DFT results

Crystal  Symmetry  System  Method  Result  measured
Fe3CrO6  R-3  transition: Curie  r2SCAN+U fit to orders  Curie-Weiss temperature by the fit to orders -845 K; magnon bandwidth by the fit to orders 108 meV; spin-wave stiffness by the fit to orders 1515 meV Å²  -
Al$_{11}$Ga$_{25}$N$_{36}$ containing barium as an impurity  -  -  VASP (PBE+U)  level above the valence edge 1.351 eV; DLTS peak temperature 661 K; luminescence energy 2.03 eV; radiative electron capture coefficient 0.124 10⁻¹³ cm³/s  -
orthorhombic Ba$_{2}$CaSn$_{3}$O$_{9}$  Cmmm, no. 65  -  LDA  hole mass (harmonic mean over directions) 0.988 m_e  -
monoclinic CsAuCl$_{3}$  P2/m, no. 10  -  rev-vdW-DF2  formation energy -1.16 eV/atom  -
Ti Σ7(21$\bar{3}$0) grain boundary with Si  -  -  VASP (PBEsol)  boundary energy 0.409 J/m²; segregation energy -0.313 eV per solute; segregation energy of the least bound solute -0.313 eV; boundary expansion 0.397 Å  -
B20 PtAl  P2$_{1}$3, no. 198  -  PBEsol  Poisson's ratio (Hill average) 0.323; longitudinal speed of sound in a polycrystal 4.950 km/s; transverse speed of sound in a polycrystal 2.533 km/s; elastic Debye temperature 347.1 K  -
tetragonal LaCo$_{2}$Ni$_{2}$B$_{4}$  P$\bar{4}$, no. 81  -  r2SCAN  magnetic moment 0.00 μB/atom  -
triclinic BiB$_{2}$O$_{3}$F$_{3}$  P1, no. 1  -  r2SCAN  volume 12.3 Å³/atom  -
wurtzite InN  P63mc  +1.5% biaxial strain in the (0001) plane  PBEsol  bulk modulus 125 GPa  unstrained InN (wurtzite, P63mc): bulk modulus 125.5 GPa (X-ray diffraction)
rhombohedral AgCrTe$_{2}$  R3m, no. 160  -  r2SCAN+rVV10  magnetic moment 0.00 μB/atom  -
Tl$_{2}$O  -  atomically thin sheet  SCAN  ionization potential 5.03 eV  -
hexagonal NaAuTe  P6$_{3}$/mmc, no. 194  -  r2SCAN+rVV10  density 7.49 g/cm³; energy above competing phases 14 meV/atom; cohesive energy 3.03 eV/atom; states at Fermi level 0.02 per eV per atom  -
tetragonal BiAsO$_{4}$  I4$_{1}$/a, no. 88  -  PBEsol  mean energy of the longitudinal polar phonons 49 meV  -
NaLiNb2O6  R3  -  PBE  calculated smallest direct gap 3.280 eV  -
antiperovskite Y$_{3}$SnC  -  -  r2SCAN  formation energy -0.78 eV/atom  -
tetragonal SbCl$_{4}$F  I$\bar{4}$, no. 82  -  r2SCAN+rVV10 with independent particles and HSE06's gap, at long wavelengths  long-wave birefringence by independent particles 0.108; long-wave refractive index by independent particles 1.77  -
cubic NaAg$_{3}$I$_{4}$  P$\bar{4}$3m, no. 215  -  r2SCAN+rVV10  magnetic moment 0.00 μB/atom  -
Ag3O  R-3  -  r2SCAN  magnetic moment 0.00 μB/atom  -
tetragonal InAl$_{2}$As$_{3}$  I$\bar{4}$m2, no. 119  -  PBE  volume 25.4 Å³/atom  -
hcp Zn  P6$_{3}$/mmc, no. 194  -  revPBE  density of states within about 0.4 eV of the Fermi level 0.188 states/eV per atom  -
monoclinic Sr$_{2}$TiIrO$_{6}$  C2/m, no. 12  -  r2SCAN  density 7.04 g/cm³; energy above competing phases -8 meV/atom; cohesive energy 5.90 eV/atom; states at Fermi level 0.28 per eV per atom  -
CaCoRh2Si2  Cmmm  -  r2SCAN  volume 15.2 Å³/atom  -
LiCaAu2P2  P-3m1  -  r2SCAN  density 7.23 g/cm³; energy above competing phases 53 meV/atom; cohesive energy 3.59 eV/atom; states at Fermi level 0.18 per eV per atom  -
rhombohedral Bi$_{2}$TeI  R$\bar{3}$m, no. 166  -  rev-vdW-DF2  formation energy -0.26 eV/atom  -